First-principles data

crystal & space group & system & functional & theoretical gap bowing [eV] \\
\hline
Bi$_2$Te$_2$Se$_{0.267}$S$_{0.733}$ & R$\bar{3}$m & random solid solution & HSE06 hybrid DFT & 0.09 \\
PbSe$_{0.629}$Te$_{0.371}$ & Fm$\bar{3}$m & random solid solution & HSE06 hybrid DFT & 0.10 \\